Simulation summary

According to vdW-DF-cx, Na$_2$PdAgF$_6$ (space group Fm$\bar{3}$m) has a unit cell volume of 621.0 Å³ and a number of formula units Z of 4.
At the GGA-PBE level, SnGe3Se4 (space group Cmmm) shows a unit cell volume of 381.6 Å³ and a number of formula units Z of 2.